First-principles data

| Formula | Symmetry | Case | Method | Remark | Result |
|---|---|---|---|---|---|
| MnPd2Au9 | P4/mmm, #123 | - | r²SCAN | - | DOS(E_F) 0.32 per eV per atom |
| NiNTe | P21/c, #14 | - | r2SCAN+rVV10 | - | electron occupation of the 5p subshell per tellurium atom 4.2; Te 5p-band center vs. E_F (occupied states) -3.61 eV |
| ordered Hf1.5Zr0.5Al | P-3m1, #164 | - | r²SCAN | - | mean atomic volume 19.9 Å³ per atom |
| Cs2SrPbSb2 | Ibam, #72 | - | r2SCAN+rVV10 | - | V_zz at the Cs nucleus -3.30 ×10²¹ V/m²; asymmetry parameter of the electric field gradient at Cs 0.86; absolute value of the nuclear quadrupole coupling constant of cesium 0.273 MHz; highest nuclear quadrupole resonance frequency of cesium 0.054 MHz; V_zz at the Sr nucleus 3.15 ×10²¹ V/m²; asymmetry parameter of the electric field gradient at Sr 0.38 |
| SnB2O3F2 | P31m | - | rev-vdW-DF2 | - | D_calc 4.47 g cm⁻³; ΔE vs. competing phases -22 meV/atom |
| cubic CaSiO3 perovskite | Pm-3m | - | r²SCAN | - | conduction-band Fröhlich electron–phonon coupling constant 1.77; polaron binding energy E_pol (electron) 170 meV; electron-polaron mass m_pol 0.55 mₑ; Fröhlich polaron coupling constant for holes 3.21; stabilisation energy of the hole polaron 316 meV; polaron mass for holes 3.1 mₑ |
| Cr2PdC | R3m, #160 | - | r²SCAN | - | wavelength of the reflectance dip 530 nm; R_min at the reflectivity dip 49 % |
| MnFe4Ga | P-1, #2 | - | r²SCAN | - | bulk modulus K 135 GPa |
| monoclinic MoO2(10-1) on an orthorhombic Li2PdO2(001) substrate, coincidence cell 2 | - | - | r2SCAN+rVV10 with HSE06 band edges | this method failed a lab check: a barrier's change between two metals on one substrate | E_c − E_F at the interface 2.18 eV; E_F − E_v at the interface 1.07 eV |
| Ca2LaAgF8 | I4/mmm, #139 | - | r²SCAN | - | distance between the nearest calcium and fluorine atoms 2.38 angstrom; distance between the nearest lanthanum and fluorine atoms 2.42 angstrom; distance between the nearest silver and fluorine atoms 2.52 angstrom |
| silver tetracyanoborate | P-43m, #215 | +1.5% uniaxial strain along [111] | PBEsol | - | lowest Γ-point phonon frequency excluding acoustic modes (imaginary reported as negative) 54.26 cm⁻¹; mean electronic dielectric constant ε_∞ 2.628; long-wavelength refractive index n_∞ averaged over polarisation directions 1.621; birefringence n_∥ − n_⊥ relative to the optic axis 0.013 |
| Mg2SnHg2S5 | R3m, #160 | - | r²SCAN | - | mean atomic volume 20.4 Å³ per atom |